DFT results

1. H8LuN4Rb [C2/c]: DFT-r2SCAN modulus of the lutetium nuclear quadrupole coupling e²Qq/h 434 MHz, maximum lutetium nuclear quadrupole resonance (NQR) frequency 85.3 MHz
2. Ca2SSb [R-3m]: r2SCAN+rVV10 modulus of the antimony nuclear quadrupole coupling e²Qq/h 390 MHz, maximum antimony nuclear quadrupole resonance (NQR) frequency 117 MHz, zz component of the S electric-field-gradient tensor in its principal axis system -0.15 ×10²¹ V/m², asymmetry parameter of the electric field gradient at S 0.00, modulus of the sulfur nuclear quadrupole coupling e²Qq/h 0.255 MHz, maximum sulfur nuclear quadrupole resonance (NQR) frequency 0.128 MHz
3. Hf2NNi [Cmcm]: DFT-r2SCAN modulus of the nitrogen nuclear quadrupole coupling e²Qq/h 1.26 MHz, maximum nitrogen nuclear quadrupole resonance (NQR) frequency 0.986 MHz
4. Ca2Pt3CuSi4 [P-4m2]: DFT-r2SCAN modulus of the copper nuclear quadrupole coupling e²Qq/h 6.48 MHz, maximum copper nuclear quadrupole resonance (NQR) frequency 3.24 MHz